monoclinic Zr2TiNiPd3As4 (Pm)
functional: DFT-r2SCAN
cell volume per atom: 17 Å³ per atom

double perovskite Cs2NaInBr6
functional: DFT-PBEsol
cell volume per atom: 34 Å³ per atom

Pb3Be2S5 (C2/m)
functional: DFT-HSE06
cell volume per atom: 23 Å³ per atom

tetragonal Li2CuCl3 (I4/mmm)
functional: DFT-PBEsol
cell volume per atom: 16 Å³ per atom

trigonal WV2S4Se2 (P3m1)
functional: rev-vdW-DF2
cell volume per atom: 19 Å³ per atom

cubic Mg2Pt6B (Fm-3m)
functional: DFT-r2SCAN
cell volume per atom: 15 Å³ per atom

InSbSe (P2/m)
functional: r2SCAN+rVV10
cell volume per atom: 29 Å³ per atom

tetragonal CoPt2 (I41/amd), spins alternating (110) planes
functional: DFT-r2SCAN
cell volume per atom: 14 Å³ per atom